* C$_{18}$H$_{12}$N$_{6}$O$_{4}$Zn (space group #5): r²SCAN+rVV10 m$_{e}$* 8.50 m_e